First-principles data

Compound	Space group	Method	Remark	Result
Ag6InPb	P4/mmm	LDA	-	conventional cell volume 144.7 Å³; number of atoms in the cell 8
CoPtB2	P2_1/m	PET-OMat-S (machine-learned potential)	-	cell volume (Z = 2) 75.19 Å³
Pb2SnHg2S5	R3m	LDA	-	cell volume (hexagonal axes, 30 atoms) 682.1 Å³
CaSc5In3	P63/mcm	r2SCAN	-	volume of the unit cell 433.1 Å³; number of atoms in the cell 18
PdNiNb2Ta2	P4mm	MACE-MPA-0 (machine-learned potential)	-	volume of the unit cell (6 atoms) 98.29 Å³
GaAlLi2Te2Se2	P1	r2SCAN	-	unit cell volume 423.1 Å³; number of formula units Z 2
MnZn	Pm-3m	PW91	not the ground state	unit cell volume 26.63 Å³; number of formula units Z 1
InZn2CuS4	Pmn2_1	r2SCAN	-	cell volume V (Z = 2) 326.1 Å³
rock salt vanadium monoxide	-	RPBE	not the ground state; doubtful	unit cell volume 83.39 Å³; number of formula units Z 4
Ga2CuLiTe4	I-42m	r2SCAN	-	unit-cell volume 453.1 Å³; number of formula units Z 2
Hf2N2S	Immm	WC	-	unit-cell volume (Z = 2) 162.8 Å³; volume per atom 16.28 Å³
Ni2Cu3Rh3	Amm2	SevenNet-l3i5 (machine-learned potential)	-	cell volume V 202.1 Å³; number of atoms in the cell 16